Calculated properties

* AlFe5B2 [I4/mcm], (001) surface: r²SCAN workfunction 4.14 eV
* AuRbTe [Pmma], p-type carriers: HSE06 + SOC 900 K Seebeck coefficient when doped to 1e+18 carriers per cubic centimeter 661 uV/K, 900 K Seebeck coefficient when doped to 1e+19 carriers per cubic centimeter 464 uV/K, 900 K Seebeck coefficient when doped to 1e+20 carriers per cubic centimeter 267 uV/K, 900 K Seebeck coefficient when doped to 1e+21 carriers per cubic centimeter 83 uV/K
* MnMg2Se3 [Imm2], at p = 2 GPa: GGA-PBEsol longest Mn bond length in the first coordination shell 2.488 Å, volume change -3.594 %
* MnPSe3 [C2/m], evaluated at temperature T = 300 K: r2SCAN+rVV10 median group velocity of heat-carrying phonons along the direction of highest thermal conductivity 2.0 km s⁻¹, median heat-carrier lifetime in the most thermally conductive direction 16 ps
* Cr2MoSiO6 [P1], at 600 K: r2SCAN+U 50% quantile of the κL-weighted phonon frequency distribution 92 cm^-1, 90% quantile of the κL-weighted phonon frequency distribution 210 cm^-1
* Pt2CuAl4 [I4/mmm], on the lattice of Co2CuAl4: r²SCAN average DOS within approximately ±0.2 eV of the Fermi level 0.295 states/eV per atom, GH 84.92 GPa, E_VRH 226.1 GPa, elastic stiffness constant C13 186.4 GPa, elastic stiffness constant C33 284.2 GPa, elastic stiffness constant C44 114.5 GPa
* Pd12Ca2Si7 [P-3]: r²SCAN principal EFG component Vzz at the Ca site -0.59 ×10²¹ V/m², Ca quadrupolar asymmetry parameter ηQ 0.00, abs(CQ) for Ca 0.585 MHz, highest Ca NQR frequency 0.125 MHz
* ScRh3P2 [C2/m]: r²SCAN mean ε2 over 800–2500 nm (interband only, no Drude term) 29